DFT results

Task: estimate the HSE result for Cs2Be2Br5Cl (space group Cm) (remark: doubtful: it includes the strain energy of another functional's geometry).
Answer: mixing energy relative to CsBeCl₃ and CsBeBr₃ in the Cmc21 structure 0.450 meV atom⁻¹